crystal	symmetry	functional	result
Ba2In2Se5	Pbca	optB88-vdW	unit-cell volume 2252 Å³; number of formula units Z 8
A15 Nb3Ga	Pm-3n	PBEsol	unit-cell volume (8 atoms) 134.1 Å³; volume per atom 16.77 Å³
Mg2CdPbF8	I4/mmm	PET-MAD-S 1.6 (machine-learned potential)	unit-cell volume (Z = 2) 299.4 Å³
In3AlSb4	Cm	r2SCAN	unit-cell volume 539.9 Å³; number of atoms in the cell 16
MgVBr6	R-3	PBEsol	unit-cell volume (hexagonal axes, 24 atoms) 607.7 Å³
Fe7Al2	P-3m1	SCAN+rVV10	unit-cell volume 106.2 Å³; number of formula units Z 1
Ca3Pd2Zn4	C2/m	r2SCAN	unit-cell volume 375.8 Å³; number of formula units Z 2; volume per atom 20.88 Å³
Sc3Pt2In3	P-62m	r2SCAN	unit-cell volume (Z = 1) 161.9 Å³